Simulation summary

W2PtAl3 (space group R-3m)
functional: EAM (force field)
remark: doubtful: it relaxed to a cell whose proportions differ from the given one's by over 8%
volume of the conventional unit cell (hexagonal axes): 287.3 Å³
number of atoms in the cell: 18
volume per atom: 15.96 Å³